r2SCAN with HSE06 band edges predicts that Ho replacing Te in paratellurite (TeO₂) has a number of unpaired non-4f electrons (q = +2) of 1, a number of unpaired non-4f electrons (q = +1) of 0.00 and a number of unpaired non-4f electrons (q = -1) of 0.00.
r2SCAN+rVV10 with HSE06 band edges gives Tm replacing Zn in chalcopyrite ZnSiSb₂ a number of unpaired non-4f electrons (q = +1) of 0.00, a number of unpaired non-4f electrons (q = 0) of 1, a number of unpaired non-4f electrons (q = -1) of 0.00 and a number of unpaired non-4f electrons (q = -3) of 0.00.